formula & symmetry & method & remark & ΘCW [K] \\
\hline
VNa3K3I8 & R-3m & r²SCAN+U+rVV10 & - & -1.2 \\
TcRb2F6 & P-3m1 & r2SCAN meta-GGA & - & -4.6 \\
FrTiI3 & C2/m & r²SCAN+U+rVV10 & - & -64 \\
Bi2IrTi6 & P-62m & r2SCAN meta-GGA & With all its spins parallel, the crystal lies 23 meV per spin above this order in r2SCAN, which is far less than in the model. So its spins don't follow the model, and none of these values can be relied on & -387 \\